Computed values

Compound	Space group	Case	Method	Remark	Result	experiment
Ga₅N₂Sb₃	#160	-	vdW-DF-cx	-	average DOS within approximately ±0.2 eV of the Fermi level 0.170 states/eV per atom	-
Pb-Bi compound Pb₅Bi₄	#11	-	r2SCAN+rVV10	-	magnetic moment 0.00 μ_B/atom	-
KNbO₆Te	#163	-	r²SCAN	-	shear modulus of elasticity 25 GPa; tensile modulus 64 GPa	KNbO6Te (phase not stated): shear modulus = 80.6 GPa (ceramic, 298 K), Young's modulus = 196 GPa (ceramic, 298 K)
Ti-Cr-Al compound Ti₁₅CrAl₁₆	#123	u: 4.1, double counting: fixed, bands: pbesol, kelvin: 600	PBEsol+DMFT at 600 K with U = 4.1 eV and a fixed double counting	-	share of the density of states projected onto magnetic ions at the poorer gap edge in dynamical mean-field theory (0 if there is no gap or a wide band sets it) 0.00 %	-
Hg₃F₂ (mercury fluoride)	#43	-	HSE	-	computed smallest valence-to-conduction band separation at the same k-point 1.68 eV	-
Hf3GeC	Cmcm	on the lattice of Hf3SiC	HSE	-	average DOS within approximately ±0.2 eV of the Fermi level 0.368 states/eV per atom	-
Sr₂CuSi (strontium copper silicide)	#160	-	r2SCAN+rVV10	-	per-atom electron population of the occupied Cu(3d) states 9.8; DOS-weighted average of E − EF over occupied Cu 3d states -3.25 eV; per-atom electron population of the occupied Si(3p) states 4.0; DOS-weighted average of E − EF over occupied Si 3p states -2.02 eV	-
U-Pt-Sn compound UPtSn	#216	-	r²SCAN	-	ε″ (interband, 0.5 eV) 14; ε″ (interband, 0.75 eV) 24; ε″ (interband, 1 eV) 19; ε″ (interband, 1.25 eV) 13; ε″ (interband, 1.5 eV) 14; ε″ (interband, 2 eV) 19	-
CsPbFe₂Br₈ (cesium lead iron bromide)	#8	-	r2SCAN+U+rVV10	-	magnetic moment 0.00 μ_B/atom	-
PdTiTe₂ (palladium titanium telluride)	#14	-	r2SCAN+rVV10	-	Fermi-level density of states g(EF) in the presence of SOC 0.13 per eV per atom	-
LaY₂O₄ (lanthanum yttrium oxide)	#63	+1.5% (001) biaxial strain	MACE-MPA-0 (machine-learned potential)	-	strain energy 4.469 meV per atom; average of the two in-plane principal stresses (tension taken as positive) 3.139 GPa	-
Sc-V compound ScV₅	#65	in the unit cell of ScMo₅	HSE	without LO-TO splitting	highest phonon wavenumber at q = 0 (without LO–TO splitting) 296 cm^-1	-